Computed values

SmAlSF4 (P-1)
functional: r²SCAN+rVV10
remark: 4f moments left out
total spin moment per formula unit: 0.00 μB

RbK₅NiBi₅ (Pmmn)
functional: DFT (PBE)
total spin moment per formula unit: 0.00 μB